formula & space group & case & method & min. optical phonon freq. at Γ (imag. as negative) [1/cm] \\
\hline
Si$_{2}$CSn & Fmm2 & +3% (010) biaxial strain & PET-OMAD-S (machine-learned potential) & 143.7 \\